At the GGA-PBEsol level, Sn3GeC4 (Amm2) shows a unit cell volume of 249.9 Å³ and a number of atoms in the cell of 16.